formula & space group & case & method & result \\
\hline
ZrRuBi & P-62m & at 8 GPa & SCAN & computed energy gap 0.00 eV \\
orthorhombic AgSbSe2 & No. 36 & - & r2SCAN+rVV10 & net magnetic moment μ 0.00 μB per atom \\
tetragonal BaBiCuS3 & No. 129 & - & GGA-PBE & net magnetic moment μ 0.00 μB per atom \\
tetragonal AsCuGeTi & No. 129 & - & r²SCAN & calculated density 7.09 g/cm3; energy relative to competing phases 72 meV atom⁻¹; atomization energy per atom 4.29 eV per atom; electronic DOS g(EF) 0.21 per eV per atom \\
monoclinic BBaHgO3 & No. 12 & - & HSE06+D3 & net magnetic moment μ 0.00 μB per atom \\
orthorhombic Lu2O6U & No. 71 & - & r²SCAN & average volume per atom 12.0 Å³/atom \\
rhombohedral AlAsBN & No. 160 & -1% biaxial strain in the (0001) plane & GGA-PBEsol & relative change in the (0001) interplanar spacing 0.299 % \\
cubic Al20CaTi2 & No. 227 & - & r²SCAN & net magnetic moment μ 0.00 μB per atom \\